Task: estimate the r²SCAN+U result for Mn₂AsO₆ (P4₂/mnm).
Answer: imaginary dielectric function ε2 (interband only) at 3 eV 2.5 and imaginary dielectric function ε2 (interband only) at 5 eV 5.1

Q: What does DFT-r2SCAN give for Y₃P₂S (Immm)?
A: The imaginary dielectric function ε2 (interband only) at 0.5 eV is 3.1, the imaginary dielectric function ε2 (interband only) at 0.75 eV is 0.98, the imaginary dielectric function ε2 (interband only) at 1 eV is 0.45, the imaginary dielectric function ε2 (interband only) at 1.25 eV is 0.25, the imaginary dielectric function ε2 (interband only) at 1.5 eV is 0.17 and the imaginary dielectric function ε2 (interband only) at 2 eV is 2.1.

Q: What does DFT-r2SCAN give for LaScIr₂Ga₂ (P-3m1)?
A: The imaginary dielectric function ε2 (interband only) at 3 eV is 11 and the imaginary dielectric function ε2 (interband only) at 5 eV is 6.5.

Q: What does DFT-r2SCAN give for La₃YGe₂C (Immm)?
A: The imaginary dielectric function ε2 (interband only) at 0.5 eV is 26, the imaginary dielectric function ε2 (interband only) at 0.75 eV is 21, the imaginary dielectric function ε2 (interband only) at 1 eV is 18, the imaginary dielectric function ε2 (interband only) at 1.25 eV is 19, the imaginary dielectric function ε2 (interband only) at 1.5 eV is 17 and the imaginary dielectric function ε2 (interband only) at 2 eV is 13.

Task: estimate the DFT-r2SCAN result for Y₃Ni₂Cu (P4/mmm).
Answer: imaginary dielectric function ε2 (interband only) at 0.5 eV 51, imaginary dielectric function ε2 (interband only) at 0.75 eV 24, imaginary dielectric function ε2 (interband only) at 1 eV 16, imaginary dielectric function ε2 (interband only) at 1.25 eV 15, imaginary dielectric function ε2 (interband only) at 1.5 eV 12 and imaginary dielectric function ε2 (interband only) at 2 eV 8.0

Q: What does DFT-r2SCAN give for HfTiPd (P4/nmm)?
A: The imaginary dielectric function ε2 (interband only) at 3 eV is 14 and the imaginary dielectric function ε2 (interband only) at 5 eV is 9.6.

Q: What does DFT-r2SCAN give for SrLaIn₄ (F-43m)?
A: The imaginary dielectric function ε2 (interband only) at 3 eV is 15 and the imaginary dielectric function ε2 (interband only) at 5 eV is 4.3.

Task: estimate the DFT-r2SCAN result for Mn₃Ir (P6₃/mmc).
Answer: imaginary dielectric function ε2 (interband only) at 0.5 eV 40, imaginary dielectric function ε2 (interband only) at 0.75 eV 46, imaginary dielectric function ε2 (interband only) at 1 eV 40, imaginary dielectric function ε2 (interband only) at 1.25 eV 32, imaginary dielectric function ε2 (interband only) at 1.5 eV 30 and imaginary dielectric function ε2 (interband only) at 2 eV 24

Task: estimate the DFT-r2SCAN result for La₂Ru₂Zn (C2/c).
Answer: imaginary dielectric function ε2 (interband only) at 3 eV 18 and imaginary dielectric function ε2 (interband only) at 5 eV 8.3

Task: estimate the DFT-r2SCAN result for Ca₂Ni₄GeP₃ (P-4m2).
Answer: imaginary dielectric function ε2 (interband only) at 0.5 eV 53, imaginary dielectric function ε2 (interband only) at 0.75 eV 30, imaginary dielectric function ε2 (interband only) at 1 eV 24, imaginary dielectric function ε2 (interband only) at 1.25 eV 21, imaginary dielectric function ε2 (interband only) at 1.5 eV 13 and imaginary dielectric function ε2 (interband only) at 2 eV 10

Q: What does DFT-r2SCAN give for HfNi₄As₂ (P4₂/mnm)?
A: The imaginary dielectric function ε2 (interband only) at 3 eV is 12 and the imaginary dielectric function ε2 (interband only) at 5 eV is 9.2.

Q: What does DFT-r2SCAN give for Ca₃Zn₂ (P4₂/mnm)?
A: The imaginary dielectric function ε2 (interband only) at 3 eV is 4.0 and the imaginary dielectric function ε2 (interband only) at 5 eV is 3.9.

Q: What does DFT-r2SCAN give for Y2Pd9Pt (P4/mmm)?
A: The imaginary dielectric function ε2 (interband only) at 0.5 eV is 56, the imaginary dielectric function ε2 (interband only) at 0.75 eV is 47, the imaginary dielectric function ε2 (interband only) at 1 eV is 50, the imaginary dielectric function ε2 (interband only) at 1.25 eV is 30, the imaginary dielectric function ε2 (interband only) at 1.5 eV is 25 and the imaginary dielectric function ε2 (interband only) at 2 eV is 13.

Q: What does DFT-r2SCAN give for Zr₂AuAl (P4/mmm)?
A: The imaginary dielectric function ε2 (interband only) at 0.5 eV is 52, the imaginary dielectric function ε2 (interband only) at 0.75 eV is 35, the imaginary dielectric function ε2 (interband only) at 1 eV is 37, the imaginary dielectric function ε2 (interband only) at 1.25 eV is 35, the imaginary dielectric function ε2 (interband only) at 1.5 eV is 20 and the imaginary dielectric function ε2 (interband only) at 2 eV is 20.

Task: estimate the DFT-r2SCAN result for La₂PdGa₂ (C2/m).
Answer: imaginary dielectric function ε2 (interband only) at 3 eV 8.5 and imaginary dielectric function ε2 (interband only) at 5 eV 7.6

Q: What does DFT-r2SCAN give for CuZn₂Ga₈ (P4/mmm)?
A: The imaginary dielectric function ε2 (interband only) at 0.5 eV is 199, the imaginary dielectric function ε2 (interband only) at 0.75 eV is 108, the imaginary dielectric function ε2 (interband only) at 1 eV is 85, the imaginary dielectric function ε2 (interband only) at 1.25 eV is 56, the imaginary dielectric function ε2 (interband only) at 1.5 eV is 41 and the imaginary dielectric function ε2 (interband only) at 2 eV is 26.